First-principles data

r2SCAN predicts that ZnGa3TiN5 (#20) has a volume of the unit cell (40 atoms) of 464.0 Å³.
PET-OMat-S (machine-learned potential) predicts that Ba2CoCuN2 (#47) has a unit cell volume of 116.6 Å³ and a number of formula units Z of 1.
rev-vdW-DF2 gives ZrSnTe4 (#10) a cell volume of 197.5 Å³, a number of formula units Z of 1 and a volume per atom of 32.91 Å³.
PET-MAD-S 1.6 (machine-learned potential) gives Pb2HgF6 (#71) a unit cell volume (18 atoms) of 291.5 Å³.
SevenNet-0 (machine-learned potential) gives Co2Ru2NiAg (#38) a conventional cell volume (Z = 2) of 161.4 Å³.
PBEsol predicts that strontium disilicide (#191) has a unit cell volume (3 atoms) of 66.12 Å³ and a volume per atom of 22.04 Å³.
PET-OMAD-S (machine-learned potential) gives Pb2SSe (#129) a unit cell volume of 216.8 Å³ and a number of atoms in the cell of 8.
PBEsol predicts that CsCl-type ScRu has a volume of the conventional unit cell of 31.83 Å³ and a number of atoms in the cell of 2.
PBE gives dihafnium sulfide (#194) a volume of the conventional unit cell (Z = 2) of 117.3 Å³.
r2SCAN predicts that La5NSe4 (#2) has a cell volume V of 527.2 Å³ and a number of atoms in the cell of 20.
MACE-MPA-0 (machine-learned potential) gives tin(IV) oxide (#154) a cell volume of 174.2 Å³ and a number of formula units Z of 3.
HSE06 predicts that strontium pyroantimonate weberite has a unit cell volume (Z = 4) of 597.1 Å³.
PBEsol gives CoNiSi (#62) a volume of the conventional unit cell of 126.2 Å³ and a number of atoms in the cell of 12.
r2SCAN gives TaGeAs (#62) a unit-cell volume of 203.5 Å³, a number of atoms in the cell of 12 and a volume per atom of 16.96 Å³.
r²SCAN+rVV10 predicts that Zr2WO7 (#5) has a unit cell volume (40 atoms) of 494.8 Å³ and a volume per atom of 12.37 Å³.
r2SCAN predicts that Zr3O3N2 (#15) has a cell volume V of 462.1 Å³, a number of atoms in the cell of 32 and a volume per atom of 14.44 Å³.